Simulation summary

orthorhombic CoSb₂ by HSE06 + SOC => Seebeck tensor component Scc at 300 K without doping -2 μV/K, Seebeck tensor component Scc at 600 K without doping -3 μV/K, Seebeck tensor component Scc at 900 K without doping -5 μV/K